Computed values

## TeSe5 [C2]
r2SCAN meta-GGA results
calculated Kane parameter E_p for the transition across the lowest direct bandgap: 1.95 eV